Simulation summary

## Hf33.33O66.67 glass (at.%), point defect Co_i, mean across sites
HSE results
remark: this method missed its lab check; a learned potential made the glass
E_vert(+3→+2) referenced to the valence band maximum: 2.47 eV
E_CBM − ε_vert(+3→+2): 3.18 eV
E_vert(+2→+1) referenced to the valence band maximum: 4.55 eV
E_CBM − ε_vert(+2→+1): 1.10 eV

## In40O60 glass (at.%), point defect Ag_In, mean across sites
HSE results
remark: this method missed its lab check; a learned potential made the glass
E_vert(-1→0) referenced to the valence band maximum: 0.47 eV
E_CBM − ε_vert(-1→0): 1.65 eV
E_vert(-2→-1) referenced to the valence band maximum: 1.10 eV
E_CBM − ε_vert(-2→-1): 1.02 eV

## W25O75 glass (at.%), electrons trapped by the film itself, mean across sites
HSE results
remark: this method missed its lab check; a learned potential made the glass
E_vert(-1→0) referenced to the valence band maximum: 2.65 eV
E_CBM − ε_vert(-1→0): 1.11 eV
E_vert(-2→-1) referenced to the valence band maximum: 3.40 eV
E_CBM − ε_vert(-2→-1): 0.37 eV

## amorphous Sc2O3, Sn on Sc's site, mean over sites
HSE results
remark: this method missed its lab check; a learned potential made the glass
E_vert(0→+1) referenced to the valence band maximum: 2.41 eV
E_CBM − ε_vert(0→+1): 3.07 eV
E_vert(0→-1) referenced to the valence band maximum: 4.62 eV
E_CBM − ε_vert(0→-1): 0.86 eV
E_vert(-1→0) referenced to the valence band maximum: 1.73 eV
E_CBM − ε_vert(-1→0): 3.76 eV

## Te33.33O66.67 glass (at.%), point defect Ag_i, mean across sites
HSE results
remark: this method missed its lab check; a learned potential made the glass
E_vert(-1→0) referenced to the valence band maximum: 0.61 eV
E_CBM − ε_vert(-1→0): 3.31 eV

## Sn33.33O66.67 glass (at.%), point defect Ge_Sn, mean across sites
HSE results
remark: this method missed its lab check; a learned potential made the glass; only 2 of 6 sites gave a value
E_vert(+1→0) referenced to the valence band maximum: 2.46 eV
E_CBM − ε_vert(+1→0): -0.17 eV
E_vert(-2→-1) referenced to the valence band maximum: 1.43 eV
E_CBM − ε_vert(-2→-1): 0.94 eV

## Ge33.33O66.67 glass (at.%), point defect O_i, mean across sites
HSE results
remark: this method missed its lab check; a learned potential made the glass
E_vert(+1→0) referenced to the valence band maximum: 3.93 eV
E_CBM − ε_vert(+1→0): 1.30 eV
E_vert(-1→0) referenced to the valence band maximum: 0.51 eV
E_CBM − ε_vert(-1→0): 4.72 eV
E_vert(-2→-1) referenced to the valence band maximum: 1.39 eV
E_CBM − ε_vert(-2→-1): 3.82 eV

## Al50N50 glass (at.%), point defect Au_Al, mean across sites
HSE results
remark: this method missed its lab check in oxides; a learned potential made the glass
E_vert(-1→-2) referenced to the valence band maximum: 2.70 eV
E_CBM − ε_vert(-1→-2): 0.84 eV
E_vert(-2→-1) referenced to the valence band maximum: 1.11 eV
E_CBM − ε_vert(-2→-1): 2.43 eV

## Si42.86N57.14 glass (at.%), point defect B_Si, mean across sites
HSE results
remark: this method missed its lab check in oxides; a learned potential made the glass; only 2 of 6 sites gave a value
E_vert(-1→0) referenced to the valence band maximum: 0.24 eV
E_CBM − ε_vert(-1→0): 4.07 eV

## Hf16.67Si16.67O66.67 glass (at.%), point defect Te_Hf, mean across sites
HSE results
remark: this method missed its lab check; a learned potential made the glass; often inside a band
E_vert(+1→+2) referenced to the valence band maximum: -0.43 eV
E_CBM − ε_vert(+1→+2): 6.37 eV
E_vert(0→+1) referenced to the valence band maximum: -0.17 eV
E_CBM − ε_vert(0→+1): 6.09 eV

## Zr33.33O66.67 glass (at.%), point defect Ni_i, mean across sites
HSE results
remark: this method missed its lab check; a learned potential made the glass
E_vert(+3→+2) referenced to the valence band maximum: 2.20 eV
E_CBM − ε_vert(+3→+2): 3.01 eV
E_vert(+2→+1) referenced to the valence band maximum: 4.38 eV
E_CBM − ε_vert(+2→+1): 0.82 eV
E_vert(+1→+2) referenced to the valence band maximum: 1.55 eV
E_CBM − ε_vert(+1→+2): 3.66 eV

## La40O60 glass (at.%), point defect Mn_La, mean across sites
HSE results
remark: this method missed its lab check; a learned potential made the glass
E_vert(+2→+1) referenced to the valence band maximum: 2.51 eV
E_CBM − ε_vert(+2→+1): 2.24 eV
E_vert(+1→0) referenced to the valence band maximum: 3.53 eV
E_CBM − ε_vert(+1→0): 1.23 eV
E_vert(0→-1) referenced to the valence band maximum: 4.42 eV
E_CBM − ε_vert(0→-1): 0.34 eV

## Sr20Ti20O60 glass (at.%), point defect Ge_Ti, mean across sites
HSE results
remark: this method missed its lab check; a learned potential made the glass; only 3 of 6 sites gave a value
E_vert(+1→0) referenced to the valence band maximum: 2.67 eV
E_CBM − ε_vert(+1→0): 2.15 eV

## indium-gallium-zinc-oxygen glass (14.3 at.% In, 14.3 at.% Ga, 14.3 at.% Zn and 57.1 at.% O), Na-on-Zn substitution (Na_Zn), avg. over sites
HSE results
remark: this method missed its lab check; a learned potential made the glass
E_vert(0→-1) referenced to the valence band maximum: 2.39 eV
E_CBM − ε_vert(0→-1): 0.32 eV

## Si36.36N18.18O45.45 glass (at.%), point defect O_N, mean across sites
HSE results
remark: this method missed its lab check in oxides; a learned potential made the glass; HSE06 spreads holes too much in silica; often inside a band
E_vert(0→-1) referenced to the valence band maximum: 5.78 eV
E_CBM − ε_vert(0→-1): -0.29 eV

## Hf18.18Si18.18N18.18O45.45 glass (at.%), point defect W_Hf, mean across sites
HSE results
remark: this method missed its lab check in oxides; a learned potential made the glass
E_vert(+2→+1) referenced to the valence band maximum: 3.03 eV
E_CBM − ε_vert(+2→+1): 1.36 eV
E_vert(+1→+2) referenced to the valence band maximum: 0.94 eV
E_CBM − ε_vert(+1→+2): 3.44 eV
E_vert(+1→0) referenced to the valence band maximum: 3.79 eV
E_CBM − ε_vert(+1→0): 0.64 eV

## Al42.86N14.29O42.86 glass (at.%), point defect V_O, mean across sites
HSE results
remark: this method missed its lab check in oxides; a learned potential made the glass; only 1 of 6 sites gave a value
E_vert(+2→+1) referenced to the valence band maximum: 4.66 eV
E_CBM − ε_vert(+2→+1): 0.01 eV

## Ta28.57O71.43 glass (at.%), point defect Cl_O, mean across sites
HSE results
remark: this method missed its lab check; a learned potential made the glass
E_vert(0→+1) referenced to the valence band maximum: 3.47 eV
E_CBM − ε_vert(0→+1): 1.38 eV

## Al25Hf12.5O62.5 glass (at.%), point defect Zr_Hf, mean across sites
HSE results
remark: this method missed its lab check; a learned potential made the glass; only 1 of 6 sites gave a value
E_vert(0→+1) referenced to the valence band maximum: -0.49 eV
E_CBM − ε_vert(0→+1): 6.00 eV

## Zr18.18Al18.18O63.64 glass (at.%), point defect F_i, mean across sites
HSE results
remark: this method missed its lab check; a learned potential made the glass
E_vert(0→-1) referenced to the valence band maximum: 3.21 eV
E_CBM − ε_vert(0→-1): 2.07 eV

## Ga40O60 glass (at.%), point defect Ge_Ga, mean across sites
HSE results
remark: this method missed its lab check; a learned potential made the glass; only 1 of 6 sites gave a value
E_vert(0→-1) referenced to the valence band maximum: 4.25 eV
E_CBM − ε_vert(0→-1): -0.58 eV

## La20Al20O60 glass (at.%), point defect Zr_La, mean across sites
HSE results
remark: this method missed its lab check; a learned potential made the glass; only 2 of 6 sites gave a value
E_vert(+1→0) referenced to the valence band maximum: 5.46 eV
E_CBM − ε_vert(+1→0): -0.20 eV

## Ti33.33O66.67 glass (at.%), point defect Tl_Ti, mean across sites
HSE results
remark: this method missed its lab check; a learned potential made the glass
E_vert(0→-1) referenced to the valence band maximum: 2.68 eV
E_CBM − ε_vert(0→-1): 1.56 eV
E_vert(-2→-1) referenced to the valence band maximum: 1.92 eV
E_CBM − ε_vert(-2→-1): 2.32 eV
E_vert(-2→-3) referenced to the valence band maximum: 3.66 eV
E_CBM − ε_vert(-2→-3): 0.58 eV

## La18.18Si18.18O63.64 glass (at.%), point defect H_i, mean across sites
HSE results
remark: this method missed its lab check; a learned potential made the glass; only 2 of 6 sites gave a value
E_vert(0→-1) referenced to the valence band maximum: 5.82 eV
E_CBM − ε_vert(0→-1): 0.21 eV